First-principles data

MgTi [Cmme]; r²SCAN; magnetic moment: 0.00 μB/formula unit
Be3 Ni2 Y1 [P6/mmm, hexagonal]; r2SCAN+rVV10; magnetic moment: 0.00 μB/formula unit
B5 Sc3 Sn1 [P-6m2, hexagonal]; GGA-PBEsol; magnetic moment: 0.00 μB/formula unit
Ca3MgBi2I2 [Cc]; r²SCAN; magnetic moment: 0.00 μB/formula unit
Co1 S3 Y1 [Pm-3m, cubic]; GGA-PBE (remark: doubtful); magnetic moment: 0.41 μB/formula unit
C2 Ga1 Mn6 Zn1 [Fm-3m, cubic]; r²SCAN; magnetic moment: 0.00 μB/formula unit
Ga12 Mg17 [I-43m, cubic]; r²SCAN; magnetic moment: 0.00 μB/formula unit
Bi1 Co1 O6 Ru1 Sr1 [Pc, monoclinic]; r2SCAN+U; magnetic moment: 0.00 μB/formula unit
Al1 Ga2 Sc8 [Immm, orthorhombic]; r²SCAN; magnetic moment: 0.00 μB/formula unit
Cu1 La1 P1 [P-6m2, hexagonal]; r²SCAN; magnetic moment: 0.6 μB/formula unit
Li12CaHg [Fm-3c]; r²SCAN; magnetic moment: 0.00 μB/formula unit
L21 Cu2MnAl; r²SCAN; magnetic moment: 3.78 μB/formula unit
Mg2MnCl6 [C2/m]; r²SCAN (remark: another spin order may be lower); magnetic moment: 5.00 μB/formula unit
Ba1 Ca1 Mn4 Sb4 [Pm, monoclinic]; r²SCAN (remark: doubtful: it relaxed to a cell whose proportions differ from the given one's by over 8%; another spin order may be lower); magnetic moment: 16.93 μB/formula unit
germanium(IV) selenide [Fdd2, orthorhombic]; r2SCAN+rVV10; magnetic moment: 0.00 μB/formula unit
O3 Tl2 Zr1 [Cmcm, orthorhombic]; HSEsol; magnetic moment: 0.00 μB/formula unit
Ac1 Ga2 Ru1 [Cmcm, orthorhombic]; r²SCAN; magnetic moment: 0.00 μB/formula unit
Lu1 Ni5 [P6/mmm, hexagonal]; GGA-PBEsol; magnetic moment: 1.43 μB/formula unit
Ir3 Ru3 V1 [P63/m, hexagonal]; r²SCAN; magnetic moment: 0.00 μB/formula unit
La3 N11 Si6 [P4bm, tetragonal]; r²SCAN; magnetic moment: 0.00 μB/formula unit
Au1 Lu1 Pd1 [I4mm, tetragonal]; r²SCAN; magnetic moment: 0.00 μB/formula unit
Bi2Mg8O11 [P-1]; HSE; magnetic moment: 0.00 μB/formula unit
ZnMoF5 [I-4]; r2SCAN+U; magnetic moment: 0.00 μB/formula unit
Ge1 Nb3 V2 [P1, triclinic]; r²SCAN; magnetic moment: 0.03 μB/formula unit